DFT-LDA predicts that Sn2Pb3Si3 (Cmm2) has a unit cell volume of 458.9 Å³, a number of atoms in the cell of 16 and a volume per atom of 28.68 Å³. r²SCAN+rVV10 gives PbBiCuO2Te (P4/nmm) a unit cell volume (12 atoms) of 232.3 Å³ and a volume per atom of 19.36 Å³. r²SCAN gives CaPbSn2Te3S (C2/m) a unit cell volume of 1009 Å³ and a number of atoms in the cell of 32. PBEsol+D3(BJ) predicts that SbN2SeS (C2/m) has a unit cell volume (20 atoms) of 448.4 Å³ and a volume per atom of 22.42 Å³.